DFT results

With r²SCAN+rVV10, we obtain for AgIr4Te8 in F-43m a formation energy of -0.24 eV per atom.